Q: What does r2SCAN give for Ca2Ir3GaGe4 in P-4m2?
A: The bulk resistivity times mean free path along the axis where the product is largest is 33.3 ×10⁻¹⁶ Ω m².

Task: estimate the r2SCAN result for Pt8Zn in I4/mmm.
Answer: bulk resistivity times mean free path along the axis where the product is largest 7.02 ×10⁻¹⁶ Ω m²

Task: estimate the r2SCAN result for Au5Sn7 in C2/m.
Answer: bulk resistivity times mean free path along the axis where the product is largest 22.1 ×10⁻¹⁶ Ω m²

Task: estimate the r2SCAN result for La4InAl3 in R-3m.
Answer: bulk resistivity times mean free path along the axis where the product is largest 36.9 ×10⁻¹⁶ Ω m²

Task: estimate the r2SCAN result for CaZrP in P4/nmm.
Answer: bulk resistivity times mean free path along the axis where the product is largest 423 ×10⁻¹⁶ Ω m²

Task: estimate the r2SCAN result for ScCu2Si2 in I4/mmm.
Answer: bulk resistivity times mean free path along the axis where the product is largest 18.7 ×10⁻¹⁶ Ω m²

Task: estimate the r2SCAN result for Mg3Rh4Ge in P4/mmm.
Answer: bulk resistivity times mean free path along the axis where the product is largest 14.5 ×10⁻¹⁶ Ω m²

Task: estimate the r2SCAN result for Hf4In5Ga2 in P2/m.
Answer: bulk resistivity times mean free path along the axis where the product is largest 59.1 ×10⁻¹⁶ Ω m²

Q: What does r2SCAN give for Zr6CoPd2 in P-62m?
A: The bulk resistivity times mean free path along the axis where the product is largest is 31.1 ×10⁻¹⁶ Ω m².

Task: estimate the r2SCAN result for Ir2PdZn9 in P4/mmm.
Answer: bulk resistivity times mean free path along the axis where the product is largest 15.6 ×10⁻¹⁶ Ω m²

Q: What does r2SCAN give for Co6NiP4 in P-6m2?
A: The bulk resistivity times mean free path along the axis where the product is largest is 34.1 ×10⁻¹⁶ Ω m².

Task: estimate the r2SCAN+rVV10 result for La8GeSb3Te4 in R-3m.
Answer: bulk resistivity times mean free path along the axis where the product is largest 26.7 ×10⁻¹⁶ Ω m²

Q: What does r2SCAN give for Y5Rh4Zn in P4/mmm?
A: The bulk resistivity times mean free path along the axis where the product is largest is 30.7 ×10⁻¹⁶ Ω m².

Task: estimate the r2SCAN result for Nb4BSe5 in C2/m.
Answer: bulk resistivity times mean free path along the axis where the product is largest 261 ×10⁻¹⁶ Ω m²

Q: What does r2SCAN give for Ba2Pd6AlAs in R-3m?
A: The bulk resistivity times mean free path along the axis where the product is largest is 495 ×10⁻¹⁶ Ω m².

Q: What does r2SCAN give for ZnGeAs2 in P-4m2?
A: The bulk resistivity times mean free path along the axis where the product is largest is 538 ×10⁻¹⁶ Ω m².

Q: What does r2SCAN+rVV10 give for La10As3Se7 in C2/m?
A: The bulk resistivity times mean free path along the axis where the product is largest is 19.6 ×10⁻¹⁶ Ω m².

Q: What does r2SCAN give for ZrTi2Zn in P4/mmm?
A: The bulk resistivity times mean free path along the axis where the product is largest is 25.9 ×10⁻¹⁶ Ω m².

Q: What does r2SCAN give for NbFe2B4 in Immm?
A: The bulk resistivity times mean free path along the axis where the product is largest is 19.3 ×10⁻¹⁶ Ω m².

Task: estimate the r2SCAN result for Y2TiGe2 in P4/mbm.
Answer: bulk resistivity times mean free path along the axis where the product is largest 72.4 ×10⁻¹⁶ Ω m²

Q: What does r2SCAN give for Zn2InGa3 in C2/m?
A: The bulk resistivity times mean free path along the axis where the product is largest is 19.2 ×10⁻¹⁶ Ω m².

Q: What does r2SCAN give for MgPtAl3 in P21/m?
A: The bulk resistivity times mean free path along the axis where the product is largest is 17.0 ×10⁻¹⁶ Ω m².

Q: What does r2SCAN+rVV10 give for BaCuSnAs2 in C2/m?
A: The bulk resistivity times mean free path along the axis where the product is largest is 57.6 ×10⁻¹⁶ Ω m².

Task: estimate the r2SCAN result for Fe3Pt5 in Ibam.
Answer: bulk resistivity times mean free path along the axis where the product is largest 18.8 ×10⁻¹⁶ Ω m² and spin polarisation of the current 62 %

Q: What does r2SCAN give for LiPa5S8 in C2?
A: The bulk resistivity times mean free path along the axis where the product is largest is 166 ×10⁻¹⁶ Ω m².

Q: What does r2SCAN give for Zr3PdPt2InAl2 in Amm2?
A: The bulk resistivity times mean free path along the axis where the product is largest is 295 ×10⁻¹⁶ Ω m².

Q: What does r2SCAN give for Fe3Zn5 in Cmmm?
A: The bulk resistivity times mean free path along the axis where the product is largest is 14.5 ×10⁻¹⁶ Ω m² and the spin polarisation of the current is 75 %.

Q: What does r2SCAN give for La6RhIr2 in C2/c?
A: The bulk resistivity times mean free path along the axis where the product is largest is 37.6 ×10⁻¹⁶ Ω m².

Task: estimate the r2SCAN result for Ba2Ni3Ga5 in Ibam.
Answer: bulk resistivity times mean free path along the axis where the product is largest 43.0 ×10⁻¹⁶ Ω m²

Task: estimate the r2SCAN result for Ca3MnP3 in Imm2.
Answer: bulk resistivity times mean free path along the axis where the product is largest 196 ×10⁻¹⁶ Ω m² and spin polarisation of the current 100 %

Q: What does r2SCAN give for NbPd15Zn4 in P4/mmm?
A: The bulk resistivity times mean free path along the axis where the product is largest is 32.4 ×10⁻¹⁶ Ω m².

Task: estimate the r2SCAN result for Sc6PdAs2S3 in C2/m.
Answer: bulk resistivity times mean free path along the axis where the product is largest 41.4 ×10⁻¹⁶ Ω m²